Computed values

Crystal	Space group	Case	Theory	Surface ionization energy [eV]
monoclinic Yb(H₂PO₂)₃(100) surface	C2/m	terminated by H over 2 H, H and P, from the bulk band edges	r2SCAN+rVV10	6.1
fergusonite LuNbO4	C2/c	(110) surface, ending in LuO over O, from the bulk band edges	r2SCAN	5.9
MgSn(BO3)2	R-3	(01-12) surface, ending in half a plane of O over half a plane of B2O2, half a plane of O and MgSn, from the bulk band edges	HSE06	9.5
orthorhombic CsBr₃ (caesium tribromide)	Pnma	(001)-oriented surface, 14.3 Å film	PBEsol	6.4
monoclinic Ag₅F₃Br₂(100) surface	C2/m	5.1 Å film	PBEsol	6.0
monoclinic LiVO₂(OH)₂(101) surface	C2	-	r2SCAN+rVV10	7.5
Sr2Sb2O5	Pnma	(100) surface, ending in O over 2 Sb, from the bulk band edges	HSE06	5.6
HgInPSe	R3m	(11-20) surface, ending in HgInPSe over HgInPSe, from the bulk band edges	r2SCAN+rVV10	5.4